{"compound": "UMoO6", "space_group": "#14", "method": "r²SCAN", "shear modulus μ [GPa]": 19, "elastic modulus (E) [GPa]": 43}
{"compound": "AlNb3N4", "space_group": "#221", "method": "r²SCAN", "shear modulus μ [GPa]": 69, "elastic modulus (E) [GPa]": 191}